First-principles data

r²SCAN with HSE06 band edges run on alpha-SrSiO₃ [No. 15], H in an interstitial position (Hᵢ), in the growth environment that most promotes this defect finished: energy of defect formation with the Fermi level at the gap centre = 1.14 eV
HSE06 hybrid DFT run on Zn₂SiTe₄ [No. 121] (remark: doubtful) finished: direction-averaged hole mass m_h (harmonic mean) = 1.019 m₀
r2SCAN meta-GGA run on Pt₄AuP [No. 15] finished: spectral extent of optical hyperbolicity = 0.00 eV, average interband dielectric loss factor ε″ over the 800–2500 nm band = 42
DFT (PBEsol) run on Mg₂MnAu₉ [No. 123], neutral N in an interstitial position (Nᵢ), 24-atom supercell, elemental reference states finished: defect formation energy = 2.57 eV
r²SCAN+U run on BaNi₂TiO₆ [No. 1] finished: ΔE_f = -2.13 eV atom⁻¹
r2SCAN meta-GGA run on La14MgAl [P4/mmm] finished: bulk modulus B_0 = 27 GPa
HSE06 hybrid DFT run on LaCuS₂ [No. 62] finished: computed min. direct gap = 2.68 eV, computed band gap in the presence of spin-orbit coupling = 2.63 eV
r2SCAN meta-GGA run on SmGdO₂Cl₂ [No. 99] finished: ΔE_f = -3.40 eV atom⁻¹
r²SCAN+rVV10 run on (0001) GaSCl surface [No. 156] (remark: may be polar) finished: surface energy = 0.19 J m-2
r2SCAN meta-GGA run on Sc₃CrS₆ [No. 148] finished: electron effective mass m* = 1.30 m₀
HSE06 hybrid DFT run on PdP2O6 [Pmna], (010) surface, ending in half a plane of Pd over 2 O, from the bulk band edges finished: surface ionization energy = 8.35 eV
DFT-LDA run on SiSSe [No. 12], at a pressure of 4 GPa (remark: doubtful: it relaxed to a cell whose proportions differ from the given one's by over 8%) finished: lowest optical phonon frequency at Γ (imaginary shown as negative) = 92.16 cm⁻¹
r²SCAN+U run on ErCu₃O₂(SeO₃)₂Cl francisite finished: ⟨q_Bader⟩(Er) = 2.32 e, ⟨q_Bader⟩(Cu) = 1.22 e, ⟨q_Bader⟩(Se) = 2.09 e, ⟨q_Bader⟩(Cl) = -0.76 e, ⟨q_Bader⟩(O) = -1.17 e
r2SCAN meta-GGA run on ThMgCo₂ [No. 51] finished: ΔE_f = -0.02 eV atom⁻¹
r²SCAN+rVV10 run on C₂₀H₃₀Cl₂MnN₈O₄ [No. 2] finished: distance to the convex hull = 276 meV atom⁻¹, cohesive energy = 4.50 eV atom⁻¹, mass per unit volume = 1.54 g/cm^3
an independent-particle absorption spectrum (r²SCAN, shifted to HSE06's gap) run on ordered Hf₀.₃Ti₀.₇O₂ [No. 13], gap: HSE06, wavelength: 589, thickness: 500 finished: computed offset of the absorption edge above E_g = 0.09 eV, index of refraction at 589 nm = 2.36, double refraction for 589 nm light = 0.151
HSE06 hybrid DFT run on LaAl₂Sb [No. 123] finished: lowest optical phonon frequency at Γ (imaginary shown as negative) = -35.84 cm⁻¹
r2SCAN meta-GGA run on TmScMn₂C₂ [No. 115] (remark: 4f moments left out) finished: magnetic moment per atom = 0.00 μB/atom
r2SCAN meta-GGA run on YCuAs2 [I4/mmm] finished: average atomic basin volume of yttrium from Bader analysis = 15.0 Å3, average atomic basin volume of copper from Bader analysis = 13.0 Å3, average atomic basin volume of arsenic from Bader analysis = 23.5 Å3
r2SCAN meta-GGA run on LiAlSi [No. 216] finished: computed band gap E_g = 0.31 eV
MACE-MPA-0 (machine-learned potential) run on ordered LaIr₂In₀.₅Ga₁.₅ [No. 115], Tl-on-In substitution (Tl_In), site fraction 1/4 finished: ΔE_sub = 0.94 eV
HSE06 hybrid DFT run on K₄GeBr₆ [No. 128] finished: computed min. direct gap = 4.07 eV, computed band gap in the presence of spin-orbit coupling = 3.90 eV
HSE06+BSE run on C₁₀H₁₀Cl₂CdN₆O₂ [No. 2], at a pressure of 3 GPa finished: exciton binding energy (lowest direct state) = 1.692 eV
r2SCAN meta-GGA run on ScMgIr₂ [No. 123] finished: minimum magnesium–iridium bond distance d_min = 2.73 Å, minimum scandium–iridium bond distance d_min = 2.73 Å
r²SCAN+rVV10 run on Na₂TlPbCl₆ [No. 146] finished: distance to the convex hull = 85 meV atom⁻¹, cohesive energy = 3.09 eV atom⁻¹, mass per unit volume = 4.06 g/cm^3, ΔE_f with SOC = -1.484 eV atom⁻¹
r²SCAN+rVV10 run on CaHfSb [No. 129] finished: magnitude of C_Q(Hf) = 933 MHz, highest pure quadrupole resonance frequency of hafnium = 200 MHz, principal component of the electric field gradient at the antimony site = 2.16 ×10²¹ V/m², electric field gradient asymmetry η at the antimony nucleus = 0.00, magnitude of C_Q(Sb) = 28.4 MHz, highest pure quadrupole resonance frequency of antimony = 8.51 MHz
HSE06 hybrid DFT run on Fe4CoAl2 [R-3m] finished: DOS near E_F (about ±0.2 eV) = 0.449 states/eV per atom, spin polarization near the Fermi level = -44.06 %, highest spin moment of any atom = 2.934 μ_B
DFT-LDA run on ScGe, film, in (001) orientation,, with a thickness of about 10 Å finished: DOS near E_F (about ±0.2 eV) = 0.772 states/eV per atom
DFT-LDA run on Ti₄NbMo₃Fe₄ [No. 10] finished: DOS near E_F (about ±0.4 eV) = 1.121 states/eV per atom
r²SCAN with HSE06 band edges run on LaSiBO₅ [No. 144], Al-on-Si substitution (Al_Si) (remark: further charges may be stable) finished: number of singly occupied orbitals in the 0 charge state = 1, number of singly occupied orbitals in the -1 charge state = 0.00
r2SCAN meta-GGA run on HfThCl₈ [No. 119], biaxially strained by +0.5% in the (110) plane finished: cell volume per atom = 25.4 Å³/atom
r2SCAN meta-GGA run on PrUN₂ [No. 166] finished: modulus of elasticity in shear = 89 GPa, Young modulus = 226 GPa